Calculated properties

Ir₂PbO₆ in P3̄1m, iridium-193 Mössbauer spectra; r2SCAN; Ir isomer shift δ (vs. Ir metal): -0.25 mm/s
IrScRa₂O₆ in Fm3̄m, iridium-193 Mössbauer spectra; r2SCAN; Ir isomer shift δ (vs. Ir metal): -0.33 mm/s; Ir quadrupole splitting: 0.00 mm/s
Ni2MnIrO8 in Cmmm, 193Ir Mössbauer spectrum; r2SCAN; Ir isomer shift δ (vs. Ir metal): 0.96 mm/s